First-principles data

Q: What does PBEsol, Reuss's bound at 300 K, on the crystal relaxed again in that give for rock-salt KBr [Fm-3m]?
A: The bulk modulus K is 13 GPa.
Experimentally, it has a bulk modulus of 14.64 GPa (NaCl structure, ultrasonic).

Task: estimate the DFT (PBEsol) result for La2Ni2O7 [Fd-3m, cubic].
Answer: heat of formation -1.9 eV per atom